Calculated properties

At the HSE level, monoclinic CaSc₂Te₄ (calcium scandium telluride) (P2/m) shows a calculated minimum direct band gap of 0.85 eV, a calculated band gap with SOC of 0.54 eV and a calculated minimum direct band gap with spin-orbit coupling of 0.54 eV.

At the r²SCAN level, the dilute limit of Cr doping in C40 TaSi₂ (P6₂22) (remark: it replaces Ta) shows a solution energy at the solubility limit of 0.74 eV, a volume change ΔV of -5.8 Å³ per solute atom and a solute magnetic moment of 1.5 μ_B.